First-principles data

| formula | symmetry | theory | result |
|---|---|---|---|
| SrPS4 | P-1, No. 2 | HSE06 | unit-cell volume 322.2 Å³; number of formula units Z 2; volume per atom 26.85 Å³ |
| Ca2CoMoO6 | P21/c, No. 14 | r²SCAN+U | unit-cell volume 231.2 Å³; number of atoms in the cell 20 |
| TlBiF6 | R-3m, No. 166 | LDA | unit-cell volume (hexagonal axes, Z = 3) 369.9 Å³ |
| Hg2Cd4S2Te3Se | Cm, No. 8 | PET-OMat-S+D3(BJ) (machine-learned potential) | unit-cell volume (24 atoms) 733.4 Å³ |
| AlRu | P63/mmc | PBE | unit-cell volume (Z = 2) 56.44 Å³ |
| ZnSi3P2 | Imm2 | r2SCAN | unit-cell volume (12 atoms) 231.0 Å³ |
| MgPtAl | F-43m, No. 216 | r2SCAN | unit-cell volume (12 atoms) 221.5 Å³; volume per atom 18.46 Å³ |
| ScOs2 | Fd-3m, No. 227 | LDA | unit-cell volume 384.3 Å³; number of atoms in the cell 24 |
| W3AlMo2N6 | Cm, No. 8 | PBE | unit-cell volume 240.2 Å³; number of atoms in the cell 24 |
| α-cristobalite silicon(IV) oxide | P41212, No. 92 | PBEsol | unit-cell volume (Z = 4) 152.6 Å³; volume per atom 12.72 Å³ |
| LiCoSi2O6 | C2/c, No. 15 | r2SCAN | unit-cell volume 386.8 Å³; number of atoms in the cell 40 |
| TiCoGe | P31m, No. 157 | PET-OMat-S (machine-learned potential) | unit-cell volume (9 atoms) 123.9 Å³ |
| D022 VNi3 | - | PBEsol | unit-cell volume (Z = 2) 86.09 Å³; volume per atom 10.76 Å³ |
| Sr2IrPtSi2 | P-4m2, No. 115 | PBEsol | unit-cell volume (6 atoms) 138.1 Å³; volume per atom 23.02 Å³ |
| La2O3 (lanthanum sesquioxide) | P42/nmc, No. 137 | r2SCAN | unit-cell volume 734.4 Å³; number of atoms in the cell 40 |
| HfFeGa2 | Pnma, No. 62 | r2SCAN | unit-cell volume 738.2 Å³; number of atoms in the cell 48 |